Simulation summary

tetragonal LaYCd₆ (P4/mmm) | r2SCAN | unit cell volume: 190.7 Å³ | number of formula units Z: 1
LaLuAu2O6 (R32) | BEEF-vdW | conventional cell volume (hexagonal axes, 30 atoms): 419.3 Å³ | volume per atom: 13.98 Å³
CaMnSn (P4/nmm) | MACE-MPA-0 (machine-learned potential) (remark: not the ground state) | cell volume (Z = 2): 153.4 Å³
Ti3Ge (P63/mmc) | PBEsol | unit cell volume (Z = 2): 124.1 Å³ | volume per atom: 15.51 Å³
L-SbOF | r²SCAN+D4 | cell volume: 192.8 Å³ | number of formula units Z: 4
hexagonal Nb₂Rh₆B (P6₃mc) | r2SCAN | cell volume (18 atoms): 248.0 Å³
triclinic PdMo₁₃S₂₆ (P-1) | HSE06+D3 | unit-cell volume: 1368 Å³ | number of formula units Z: 2 | volume per atom: 17.10 Å³
PrAs (P4/mmm) | r²SCAN+rVV10 | cell volume V: 49.34 Å³ | number of formula units Z: 1
GeSiO4 (P312) | r2SCAN | cell volume (12 atoms): 198.4 Å³ | volume per atom: 16.54 Å³
orthorhombic CaPtBi (Pnma) | r²SCAN+rVV10 | volume of the unit cell (12 atoms): 283.1 Å³
Rb2CuSbCl6 (Fm-3m) | PET-MAD-S 1.6 (machine-learned potential) | unit-cell volume (Z = 4): 1091 Å³
cubic SrZrO₃ | WC | unit-cell volume: 70.41 Å³ | number of formula units Z: 1